Q: What does DFT-r2SCAN give for a (001) slab of DyRu2SiC (space group Cmcm, orthorhombic) (top layer half a layer of DySi, then Ru)?
A: The workfunction is 3.34 eV.

Q: What does DFT-r2SCAN give for a (10-10) slab of ReIr3 (space group P63/mmc, hexagonal)?
A: The workfunction is 5.39 eV.